Compound & Symmetry & Theory & Remark & Energy of formation [eV/atom] \\
\hline
Al$_{4}$Mo$_{2}$Nb$_{3}$Ti & P1 & PBEsol & - & -0.22 \\
ZrTi$_{5}$CrN$_{7}$ & R3m & PBEsol & - & -1.70 \\
C$_{16}$H$_{16}$O$_{2}$S & P-1 & r2SCAN+rVV10 & - & -0.16 \\
Hg$_{2}$AgBS$_{4}$ & Pmn2$_{1}$ & r2SCAN+rVV10 & - & -0.28 \\
ZrRh2Cu & Fm-3m & r2SCAN & - & -0.57 \\
Ni$_{8}$Ge$_{2}$B$_{3}$ & Pmmn & r2SCAN & - & -0.30 \\
SbOF$_{3}$ & P2$_{1}$2$_{1}$2$_{1}$ & r2SCAN & - & -2.13 \\
Ga$_{4}$SrO$_{7}$ & C2/c & r2SCAN & - & -2.30 \\
Rh$_{2}$FeZr$_{3}$ & P4/mmm & r2SCAN & - & -0.58 \\
CdAl2Te4 & I422 & PET-OMAD-S (machine-learned potential) & - & -0.24 \\
Zn$_{3}$Mo$_{2}$Sc$_{4}$C$_{3}$ & C2/c & r2SCAN & - & -0.46 \\
Al$_{4}$As$_{2}$S$_{3}$ & Pca2$_{1}$ & r2SCAN+rVV10 & - & -0.94 \\
Mn$_{2}$Zn$_{4}$Ba$_{2}$As$_{2}$Te$_{5}$ & P-3m1 & r2SCAN+rVV10 & - & -0.75 \\
LiSm2Ir2 & Immm & r2SCAN & - & -0.66 \\
CdTl$_{2}$SiS$_{4}$ & I-42m & PBEsol & - & -0.57 \\
Ag$_{4}$PdCu & C2/m & optB86b-vdW & doubtful: it includes the strain energy of another functional's geometry & 0.00 \\
Bi$_{3}$TiLa & Pbcm & r2SCAN+rVV10 & - & -0.66 \\
ZnRu$_{2}$Ta & Fm-3m & r2SCAN & - & -0.40 \\
Cu2HgGeS2Se2 & Fmm2 & PET-OMAD-S (machine-learned potential) & - & -0.28 \\
V2CrMn3 & P4/mmm & r2SCAN & - & -0.16 \\
RbCoMoCl6 & C2 & r2SCAN+U+rVV10 & - & -1.44 \\
Hf$_{4}$GeSn$_{3}$ & P-43m & HSE06 & - & 0.64 \\
beta-CuRbC$_{2}$ & - & PBEsol & - & 0.38 \\
Ga$_{3}$YCaO$_{7}$ & Cmm2 & r2SCAN & - & -2.65 \\